CdSiAsP (Cc), temperature: 300 / Boltzmann equation in r2SCAN / r2SCAN direction-averaged lattice thermal conductivity κL at 300 K: 10.24 W/m·K / lattice contribution to the thermal conductivity along the least conducting axis at 300 K, calculated by solving the BTE with the r²SCAN functional: 9.62 W/m·K / max/min LTC anisotropy at 300 K (DFT-r2SCAN + BTE): 1.12 / r2SCAN BTE mode-averaged phonon linewidth normalized by frequency at 300 K: 0.91 % / relative coherence contribution to the lattice thermal conductivity at 300 K (BTE, r2SCAN): 0.52 %
pyrite-type NiSe₂, temperature: 300 / Boltzmann equation in r2SCAN (remark: without scattering by spins) / r2SCAN direction-averaged lattice thermal conductivity κL at 300 K: 9.23 W/m·K / lattice contribution to the thermal conductivity along the least conducting axis at 300 K, calculated by solving the BTE with the r²SCAN functional: 9.23 W/m·K / max/min LTC anisotropy at 300 K (DFT-r2SCAN + BTE): 1.00
ZrSnO₄ (P2/c), temperature: 300 / Boltzmann equation in r2SCAN / r2SCAN direction-averaged lattice thermal conductivity κL at 300 K: 12.41 W/m·K / lattice contribution to the thermal conductivity along the least conducting axis at 300 K, calculated by solving the BTE with the r²SCAN functional: 10.02 W/m·K / max/min LTC anisotropy at 300 K (DFT-r2SCAN + BTE): 1.41 / r2SCAN BTE mode-averaged phonon linewidth normalized by frequency at 300 K: 1.35 % / relative coherence contribution to the lattice thermal conductivity at 300 K (BTE, r2SCAN): 3.08 %
ordered Mg₀.₂₅Zn₀.₇₅O (Pmn2₁), temperature: 300 / Boltzmann equation in r2SCAN / r2SCAN direction-averaged lattice thermal conductivity κL at 300 K: 27.24 W/m·K / lattice contribution to the thermal conductivity along the least conducting axis at 300 K, calculated by solving the BTE with the r²SCAN functional: 25.27 W/m·K / max/min LTC anisotropy at 300 K (DFT-r2SCAN + BTE): 1.20 / r2SCAN BTE mode-averaged phonon linewidth normalized by frequency at 300 K: 1.02 % / relative coherence contribution to the lattice thermal conductivity at 300 K (BTE, r2SCAN): 1.00 %